orthorhombic lithium rhodium oxide (Li<sub>3</sub>RhO<sub>4</sub>) [Cmmm, No. 65]; r2SCAN+D3(BJ); volume of the conventional unit cell (16 atoms): 137.3 Å³; volume per atom: 8.584 Å³
rhombohedral vanadium molybdenum nitride (VMoN<sub>2</sub>) [R-3m, No. 166]; PET-OMat-S (machine-learned potential); unit cell volume (hexagonal axes): 113.8 Å³; number of atoms in the cell: 12; volume per atom: 9.482 Å³
tetragonal MgBaAsH [P4/nmm, No. 129]; BEEF-vdW; unit cell volume (Z = 2): 189.8 Å³
monoclinic nickel aluminum oxide (Ni<sub>2</sub>Al<sub>2</sub>O<sub>5</sub>) [P2<sub>1</sub>/m, No. 11]; r2SCAN+U; unit cell volume (Z = 8): 668.9 Å³
tetragonal cobalt distannide [I4/mcm, No. 140]; r²SCAN; cell volume: 216.2 Å³; number of formula units Z: 4; volume per atom: 18.01 Å³
calcite-type cadmium carbonate; RPBE; volume of the conventional unit cell (hexagonal axes, 30 atoms): 373.4 Å³
Mg5Zn3S8 [R3m]; MACE-MPA-0+D3(BJ) (machine-learned potential); cell volume V (hexagonal axes, 48 atoms): 794.5 Å³
orthorhombic sodium manganese vanadium oxide (NaMnVO<sub>4</sub>) [Pnma, No. 62]; r2SCAN+U+rVV10; unit-cell volume: 341.6 Å³; number of formula units Z: 4
orthorhombic B<sub>4</sub>PAsSb<sub>2</sub> [Pmm2, No. 25]; HSE06; unit cell volume (8 atoms): 120.7 Å³
ZnK4AsP [R3m, rhombohedral]; r²SCAN; volume of the unit cell (hexagonal axes): 740.8 Å³; number of formula units Z: 3
orthorhombic Ta-W-Nb compound TaW<sub>4</sub>Nb [Cmm2, No. 35]; MACE-MPA-0 (machine-learned potential); unit cell volume: 201.1 Å³; number of formula units Z: 2
pilsenite (Bi4Te3) [R-3m]; r2SCAN+rVV10; unit cell volume (hexagonal axes, 21 atoms): 729.8 Å³
orthorhombic GaIn<sub>2</sub>BP<sub>3</sub>Sb [Amm2, No. 38]; AM05; volume of the conventional unit cell: 352.4 Å³; number of atoms in the cell: 16; volume per atom: 22.03 Å³
rhombohedral potassium aluminum titanium oxide (KAlTiO<sub>4</sub>) [R3, No. 146]; r2SCANh; cell volume V (hexagonal axes): 363.3 Å³; number of atoms in the cell: 21
hexagonal La-Be-Ga compound LaBeGa [P-6m2, No. 187]; r²SCAN; volume of the conventional unit cell (3 atoms): 65.43 Å³
tetragonal K<sub>3</sub>O<sub>4</sub>F [I4/mmm, No. 139]; HSEsol; unit cell volume: 266.3 Å³; number of formula units Z: 2
orthorhombic Ta-Pt compound Ta<sub>3</sub>Pt<sub>5</sub> [Cmmm, No. 65]; PET-OMAD-S (machine-learned potential); unit cell volume (Z = 2): 250.8 Å³
tetragonal Ca-Y-In compound Ca<sub>4</sub>YIn<sub>5</sub> [P4/mmm, No. 123]; r²SCAN; volume of the unit cell (10 atoms): 279.0 Å³
orthorhombic gadolinium vanadium boride (GdV<sub>2</sub>B<sub>6</sub>) [Immm, No. 71]; PBE; unit cell volume (Z = 2): 174.2 Å³
cubic sodium platinum germanide (Na<sub>3</sub>Pt<sub>4</sub>Ge<sub>4</sub>) [I-43m, No. 217]; r²SCAN; volume of the conventional unit cell (Z = 2): 445.1 Å³
rhombohedral ytterbium platinum bromide (Yb<sub>2</sub>Pt<sub>2</sub>Br) [R-3m, No. 166]; r²SCAN; volume of the conventional unit cell (hexagonal axes, Z = 3): 384.4 Å³
tetragonal yttrium platinum oxide (Y<sub>2</sub>Pt<sub>2</sub>O<sub>5</sub>) [P4<sub>2</sub>/m, No. 84]; r²SCAN; cell volume: 227.2 Å³; number of atoms in the cell: 18; volume per atom: 12.62 Å³
monoclinic C<sub>12</sub>H<sub>24</sub>MnN<sub>6</sub>O<sub>2</sub>S<sub>4</sub> [P2<sub>1</sub>/c, No. 14]; r2SCAN+D3(BJ); conventional cell volume (98 atoms): 1013 Å³; volume per atom: 10.34 Å³
orthorhombic Ba-Bi compound Ba<sub>5</sub>Bi<sub>4</sub> [Cmce, No. 64]; PBEsol; conventional cell volume (36 atoms): 1490 Å³
MgTl2SiTe2Se2 [C2]; PET-OMat-S (machine-learned potential); unit cell volume (16 atoms): 499.2 Å³
Pr-Pd-Ag compound PrPd4Ag5 [P4/mmm, tetragonal]; r²SCAN; volume of the conventional unit cell (Z = 2): 350.2 Å³
monoclinic hafnium titanium oxide (HfTi<sub>3</sub>O<sub>8</sub>) [C2/m, No. 12]; GFN1-xTB (tight binding); unit-cell volume (24 atoms): 232.7 Å³; volume per atom: 9.696 Å³
tetragonal Sc-Pt-Bi compound Sc<sub>2</sub>Pt<sub>8</sub>Bi [P4/mmm, No. 123]; PBEsol; unit cell volume (Z = 1): 185.7 Å³; volume per atom: 16.88 Å³
tetragonal calcium tin selenide (Ca<sub>3</sub>SnSe<sub>4</sub>) [P4/mmm, No. 123]; r²SCAN; conventional cell volume (8 atoms): 212.3 Å³; volume per atom: 26.54 Å³
triclinic silver aluminum indium chloride (Ag<sub>2</sub>AlInCl<sub>8</sub>) [P-1, No. 2]; PBE+D3(BJ); unit cell volume: 285.9 Å³; number of formula units Z: 1
cubic radium barium oxide (Ra<sub>7</sub>Ba<sub>25</sub>O<sub>32</sub>) [Pm-3m, No. 221]; r²SCAN; unit cell volume: 1396 Å³; number of formula units Z: 1; volume per atom: 21.81 Å³
AlClF4 [P21/c]; r²SCAN; volume of the unit cell (12 atoms): 163.9 Å³